Computed values

SevenNet-0 (machine-learned potential) predicts that the Zr-Hg compound Zr3Hg in Pm-3n, no. 223 has a unit-cell volume (Z = 2) of 177.0 Å³. r²SCAN gives Zr6RuTeSe in P-6, no. 174 a volume of the conventional unit cell of 187.2 Å³, a number of atoms in the cell of 9 and a volume per atom of 20.80 Å³.